Simulation summary

Compound, Symmetry, Case, Method, Remark, Result
SrInIO6, P-31c, -, r2SCAN shifted to the HSE06 gap, -, refractive index at 589 nm (across c) 1.83; refractive index at 589 nm (along c) 1.78
tetragonal TiAg2Al(110) slab, "P4/mmm, no. 123", 4.2-Å-thick slab, DFT-PBEsol, -, magnetic moment 0.28 μB per atom
Sc2WO6, P321, -, DFT-r2SCAN, signs depend on the cell's orientation, electrons' part of the Pockels coefficient (r11) 0.19 pm/V; electrons' part of the Pockels coefficient (r41) 0.00 pm/V
CsCaRhF6, Imma, -, DFT-r2SCAN, -, energy above hull 19 meV/atom; cohesive energy 4.41 eV/atom; density 3.99 g/cm³
monoclinic WCoPt6, "C2/m, no. 12", -, DFT-r2SCAN, -, elastic constant (C11) 396 GPa; elastic constant (C12) 216 GPa; elastic constant (C13) 177 GPa; elastic constant (C22) 368 GPa; elastic constant (C23) 232 GPa; elastic constant (C33) 393 GPa
Ca6Cu3N5, P42mc, -, DFT-r2SCAN, -, distance to the next valence band 0.00 eV
orthorhombic Nb3CuAu2Zn6, "Cmmm, no. 65", -, r2SCAN+SOC, -, computed band gap 0.00 eV
amorphous 56.8ZrO2·18.3Al2O3·24.9HfO2, -, -, r2SCAN+rVV10, a learned potential made the glass, electronic dielectric constant 4.08; static dielectric constant 18.1
CdIn3AsTe4, P1, -, r2SCAN+rVV10, -, magnetic moment 0.00 μB per atom
rhombohedral ordered Hg0.25Zn0.75Se0.25Te0.75, "R3m, no. 160", at p = 1 GPa, PET-MAD-S 1.6 (machine-learned potential), -, lowest optical phonon at the zone centre (negative if imaginary) 22.06 cm⁻¹
rhombohedral Fr2LiCr3F12, "R-3m, no. 166", -, r2SCAN+U, -, mean Bader basin volume (Fr) 39.6 Å³; mean Bader basin volume (Li) 3.0 Å³; mean Bader basin volume (Cr) 7.5 Å³; mean Bader basin volume (F) 14.1 Å³
Mg2Rh5AlSi2, P4/mbm, -, DFT-r2SCAN, -, "electrons per atom (filled shells, Rh 4d) 8.6; band centre from the Fermi level (filled shells, Rh 4d) -3.07 eV; electrons per atom (filled shells, Al 3p) 2.2; band centre from the Fermi level (filled shells, Al 3p) -3.73 eV; electrons per atom (filled shells, Si 3p) 2.8; band centre from the Fermi level (filled shells, Si 3p) -4.94 eV"